Calculated properties

When HfZr2As2 (space group P4/mbm) is calculated with r2SCAN meta-GGA, the states at Fermi level with spin-orbit coupling is 0.37 per eV per atom.

When In$_{3}$Te (space group #166) is calculated with r2SCAN+rVV10, the states at Fermi level with spin-orbit coupling is 0.38 per eV per atom.

When PdTe (space group #44) is calculated with r2SCAN meta-GGA, the states at Fermi level with spin-orbit coupling is 0.57 per eV per atom.

We ran r2SCAN meta-GGA on LuZnSn$_{2}$ (space group #129) and found that its states at Fermi level with spin-orbit coupling is 0.38 per eV per atom.

We ran r2SCAN meta-GGA on Mg$_{5}$Pd$_{2}$Pt (space group #55) and found that its states at Fermi level with spin-orbit coupling is 0.28 per eV per atom.

We ran r2SCAN meta-GGA on LiTlPaS4 (space group P21/m) and found that its states at Fermi level with spin-orbit coupling is 0.10 per eV per atom.

We ran r2SCAN meta-GGA on Zr$_{2}$ZnSb$_{3}$ (space group #115) and found that its states at Fermi level with spin-orbit coupling is 0.48 per eV per atom.

When Au$_{8}$Zn$_{2}$Ge (space group #8) is calculated with r2SCAN meta-GGA, the states at Fermi level with spin-orbit coupling is 0.26 per eV per atom.

When HfTa$_{2}$C$_{2}$ (space group #71) is calculated with r2SCAN meta-GGA, the states at Fermi level with spin-orbit coupling is 0.28 per eV per atom and the cohesive energy with spin-orbit coupling is 8.03 eV/atom.

When CoTe (space group #194) is calculated with r2SCAN meta-GGA, the states at Fermi level with spin-orbit coupling is 0.30 per eV per atom.

We ran r2SCAN meta-GGA on Hf2VGe2 (space group P4/mbm) and found that its states at Fermi level with spin-orbit coupling is 0.49 per eV per atom.

We ran r2SCAN meta-GGA on MgGaSn (space group #2) and found that its states at Fermi level with spin-orbit coupling is 0.31 per eV per atom.

When UNSe (space group #129) is calculated with r2SCAN meta-GGA, the states at Fermi level with spin-orbit coupling is 0.77 per eV per atom.

We ran r2SCAN meta-GGA on AgAu$_{4}$Ga$_{2}$ (space group #12) and found that its states at Fermi level with spin-orbit coupling is 0.25 per eV per atom.

When Fe$_{2}$TiSb (space group #225) is calculated with r2SCAN meta-GGA, the states at Fermi level with spin-orbit coupling is 0.29 per eV per atom.

When Fe$_{2}$Pt$_{3}$Au (space group #123) is calculated with r2SCAN meta-GGA, the states at Fermi level with spin-orbit coupling is 0.67 per eV per atom.